Simulation summary

BONH2 [#33] | r2SCAN, static, by perturbation theory | maximum static SHG coefficient for parallel polarizations 1.50 pm/V | powder-averaged static SHG coefficient 1.28 pm/V